* 2H-WSe2 (P63/mmc), Ir on W's site: HSE06 hybrid DFT ZPL (e⁻ capture at q = +1) 0.83 eV, reorganisation energy λ for electron capture by a centre of charge +1 0.09 eV, mean energy of the phonons coupled to electron capture by a center of charge +1 19 meV, lower-bound estimate of the Huang–Rhys parameter S for electron trapping in charge state +1 4.6, classical NMP barrier (e⁻ capture, initial charge state +1) 1.56 eV, PL peak position for radiative electron capture by the +1 charge state 0.74 eV
* cesium gallium selenide (CsGaSe₃) (P2₁/c, #14), fluorine at the selenium position, site 4e at 0.5 0.67 0.69: r2SCAN+rVV10 with HSE06 band edges (remark: further charges may be stable) ZPL (e⁻ capture at q = +1) 1.48 eV, classical NMP barrier (e⁻ capture, initial charge state +1) 0.04 eV
* MgO (Fm-3m), interstitial Pd: r2SCAN with HSE06 band edges ZPL (e⁻ capture at q = +1) 3.42 eV
* ordered Cd₀.₂Zn₀.₈Se (I4̄m2, #119), selenium vacancy, site 4f at 0 0.5 0.06: r2SCAN with HSE06 band edges (remark: further charges may be stable) ZPL (h⁺ capture at q = +1) 1.17 eV, classical barrier for nonradiative hole capture in charge state +1 0.00 eV
* SnCdAsP (I2₁2₁2₁, #24), oxygen at the arsenic position: r2SCAN+rVV10 with HSE06 band edges (remark: further charges may be stable) ZPL (h⁺ capture at q = -1) 0.53 eV, reorganisation energy λ for hole capture by a centre of charge -1 0.30 eV, average vibrational quantum for hole capture by a center of charge -1 17 meV, lower bound to the Huang-Rhys S factor for hole capture at a centre in charge state -1 17.2, classical barrier for nonradiative hole capture in charge state -1 0.04 eV
* AlCdAsSe (R3m, #160), fluorine at the selenium position: r2SCAN+rVV10 with HSE06 band edges ZPL (h⁺ capture at q = -1) 1.03 eV, reorganisation energy λ for hole capture by a centre of charge -1 0.35 eV, average vibrational quantum for hole capture by a center of charge -1 21 meV, lower bound to the Huang-Rhys S factor for hole capture at a centre in charge state -1 16.3, classical barrier for nonradiative hole capture in charge state -1 0.34 eV, E_em (radiative h⁺ capture, initial charge -1) 0.69 eV
* defect chalcopyrite Al₂CdTe₄, magnesium at the aluminum position, site 2c at 0 0.5 0.25: r2SCAN+rVV10 with HSE06 band edges (remark: further charges may be stable) ZPL (e⁻ capture at q = 0) 2.14 eV, reorganisation energy λ for electron capture by a centre of charge 0 0.46 eV, mean energy of the phonons coupled to electron capture by a center of charge 0 18 meV, lower-bound estimate of the Huang–Rhys parameter S for electron trapping in charge state 0 26.1, classical NMP barrier (e⁻ capture, initial charge state 0) 1.52 eV, PL peak position for radiative electron capture by the 0 charge state 1.68 eV
* zinc vanadium oxide (Zn₄V₂O₉) (P2₁, #4), interstitial zinc: r2SCAN with HSE06 band edges ZPL (h⁺ capture at q = +1) 2.80 eV
* orthorhombic Zn₂BaAs₂, zinc-on-barium antisite: r2SCAN with HSE06 band edges ZPL (h⁺ capture at q = -1) 0.60 eV, reorganisation energy λ for hole capture by a centre of charge -1 0.50 eV, average vibrational quantum for hole capture by a center of charge -1 11 meV, lower bound to the Huang-Rhys S factor for hole capture at a centre in charge state -1 46.1, classical barrier for nonradiative hole capture in charge state -1 0.00 eV
* zinc beryllium oxide (Zn₂BeO₃) (Imm2, #44), zinc vacancy: r2SCAN with HSE06 band edges ZPL (e⁻ capture at q = -1) 1.81 eV, reorganisation energy λ for electron capture by a centre of charge -1 1.03 eV, mean energy of the phonons coupled to electron capture by a center of charge -1 75 meV, lower-bound estimate of the Huang–Rhys parameter S for electron trapping in charge state -1 13.8, classical NMP barrier (e⁻ capture, initial charge state -1) 0.15 eV, PL peak position for radiative electron capture by the -1 charge state 0.78 eV
* Ge₄Se₉ (Pca2₁, #29), arsenic at the selenium position, site 4a at 0.15 0.3 0.09: HSE06 hybrid DFT ZPL (h⁺ capture at q = -1) 1.49 eV, reorganisation energy λ for hole capture by a centre of charge -1 0.31 eV, average vibrational quantum for hole capture by a center of charge -1 28 meV, classical barrier for nonradiative hole capture in charge state -1 1.10 eV, E_em (radiative h⁺ capture, initial charge -1) 1.18 eV, emission FWHM at 300 K for hole capture in charge state -1 0.31 eV
* olivine-type Ca₂SiS₄, sulfur vacancy, site 8d at 0.17 0.54 0.27: r2SCAN with HSE06 band edges (remark: further charges may be stable) ZPL (e⁻ capture at q = +1) 2.42 eV, reorganisation energy λ for electron capture by a centre of charge +1 1.08 eV, mean energy of the phonons coupled to electron capture by a center of charge +1 36 meV, lower-bound estimate of the Huang–Rhys parameter S for electron trapping in charge state +1 29.7, classical NMP barrier (e⁻ capture, initial charge state +1) 0.42 eV, PL peak position for radiative electron capture by the +1 charge state 1.34 eV
* GaPSeS₃ (P1, #1), sulfur vacancy, site 1a at 0.36 0.86 0.26: r2SCAN with HSE06 band edges (remark: further charges may be stable) ZPL (h⁺ capture at q = -1) 2.19 eV, reorganisation energy λ for hole capture by a centre of charge -1 0.56 eV, average vibrational quantum for hole capture by a center of charge -1 27 meV, lower bound to the Huang-Rhys S factor for hole capture at a centre in charge state -1 21.2, classical barrier for nonradiative hole capture in charge state -1 1.18 eV, E_em (radiative h⁺ capture, initial charge -1) 1.63 eV
* strontium zinc fluoride (SrZnF₄) (I4₁/a, #88), strontium-on-zinc antisite: r2SCAN with HSE06 band edges ZPL (e⁻ capture at q = +1) 5.78 eV, reorganisation energy λ for electron capture by a centre of charge +1 2.91 eV, mean energy of the phonons coupled to electron capture by a center of charge +1 51 meV, lower-bound estimate of the Huang–Rhys parameter S for electron trapping in charge state +1 57.7, classical NMP barrier (e⁻ capture, initial charge state +1) 0.70 eV, PL peak position for radiative electron capture by the +1 charge state 2.86 eV
* SrThBr6 (Pmma), Se on Br's site, site 4i at 0.07 0 0.86: r2SCAN+rVV10 with HSE06 band edges ZPL (e⁻ capture at q = 0) 2.29 eV, reorganisation energy λ for electron capture by a centre of charge 0 0.78 eV, mean energy of the phonons coupled to electron capture by a center of charge 0 17 meV, lower-bound estimate of the Huang–Rhys parameter S for electron trapping in charge state 0 46.8, classical NMP barrier (e⁻ capture, initial charge state 0) 0.73 eV, PL peak position for radiative electron capture by the 0 charge state 1.51 eV
* InGa2Te3 (C2/m), In vacancy: r2SCAN+rVV10 with HSE06 band edges (remark: further charges may be stable) ZPL (h⁺ capture at q = -3) 1.37 eV, reorganisation energy λ for hole capture by a centre of charge -3 0.33 eV, average vibrational quantum for hole capture by a center of charge -3 9 meV, lower bound to the Huang-Rhys S factor for hole capture at a centre in charge state -3 38.8, classical barrier for nonradiative hole capture in charge state -3 0.80 eV, E_em (radiative h⁺ capture, initial charge -3) 1.04 eV
* monoclinic As₂Se₃ (P2₁/c, #14), cobalt interstitial: DD-RSH-CAM ZPL (h⁺ capture at q = 0) 1.88 eV, reorganisation energy λ for hole capture by a centre of charge 0 1.27 eV, E_em (radiative h⁺ capture, initial charge 0) 0.61 eV, emission FWHM at 300 K for hole capture in charge state 0 0.61 eV
* molybdenum telluride (MoTe₂) (P6̄m2, #187), niobium at the molybdenum position, site 2h at 1/3 2/3 0.32: r2SCAN+rVV10 with HSE06 band edges ZPL (e⁻ capture at q = 0) 0.96 eV, reorganisation energy λ for electron capture by a centre of charge 0 0.03 eV, PL peak position for radiative electron capture by the 0 charge state 0.93 eV, emission linewidth at 300 K for electron capture by the 0 charge state 0.09 eV
* B₆P (R3̄m, #166), sulfur at the phosphorus position: r2SCAN with HSE06 band edges ZPL (h⁺ capture at q = 0) 1.74 eV, reorganisation energy λ for hole capture by a centre of charge 0 0.40 eV, average vibrational quantum for hole capture by a center of charge 0 39 meV, lower bound to the Huang-Rhys S factor for hole capture at a centre in charge state 0 10.2, classical barrier for nonradiative hole capture in charge state 0 1.12 eV, E_em (radiative h⁺ capture, initial charge 0) 1.34 eV
* triclinic WO₃ (P1̄, #2), copper interstitial: r2SCAN with HSE06 band edges (remark: further charges may be stable) ZPL (h⁺ capture at q = +1) 2.07 eV, reorganisation energy λ for hole capture by a centre of charge +1 0.89 eV, average vibrational quantum for hole capture by a center of charge +1 44 meV, lower bound to the Huang-Rhys S factor for hole capture at a centre in charge state +1 20.4, classical barrier for nonradiative hole capture in charge state +1 0.39 eV, E_em (radiative h⁺ capture, initial charge +1) 1.18 eV
* ordered Hf₀.₅Ti₀.₅O₂ (P1̄, #2), oxygen vacancy, site 2i at 0.29 0.04 0.38: DD-RSH-CAM (remark: further charges may be stable) ZPL (h⁺ capture at q = +1) 3.82 eV, reorganisation energy λ for hole capture by a centre of charge +1 1.24 eV, average vibrational quantum for hole capture by a center of charge +1 79 meV, lower bound to the Huang-Rhys S factor for hole capture at a centre in charge state +1 15.6
* Ca2VO4Cl (Pbcm), Cl on O's site, site 8e at 0.46 0.23 0.62: r2SCAN with HSE06 band edges (remark: further charges may be stable) ZPL (h⁺ capture at q = 0) 3.04 eV, reorganisation energy λ for hole capture by a centre of charge 0 1.15 eV, average vibrational quantum for hole capture by a center of charge 0 64 meV, lower bound to the Huang-Rhys S factor for hole capture at a centre in charge state 0 18.0, E_em (radiative h⁺ capture, initial charge 0) 1.89 eV
* As₂SeS₂ (P2₁/c, #14), sulfur-on-arsenic antisite, site 4e at 0.05 0.13 0.28: r2SCAN+rVV10 with HSE06 band edges (remark: further charges may be stable) ZPL (h⁺ capture at q = -1) 0.94 eV, reorganisation energy λ for hole capture by a centre of charge -1 0.37 eV, average vibrational quantum for hole capture by a center of charge -1 15 meV, lower bound to the Huang-Rhys S factor for hole capture at a centre in charge state -1 24.7, classical barrier for nonradiative hole capture in charge state -1 0.21 eV, E_em (radiative h⁺ capture, initial charge -1) 0.56 eV
* barium titanium tin oxide (Ba₂TiSnO₆) (Fm3̄m, #225), oxygen vacancy: r2SCAN with HSE06 band edges (remark: further charges may be stable) ZPL (h⁺ capture at q = 0) 2.55 eV, reorganisation energy λ for hole capture by a centre of charge 0 1.08 eV, average vibrational quantum for hole capture by a center of charge 0 59 meV, lower bound to the Huang-Rhys S factor for hole capture at a centre in charge state 0 18.4, classical barrier for nonradiative hole capture in charge state 0 0.50 eV, E_em (radiative h⁺ capture, initial charge 0) 1.47 eV